Computed values

Calculations on Ta2Ni (Fmmm, No. 69) with r2SCAN yield a unit cell volume (Z = 4) of 184.8 Å³.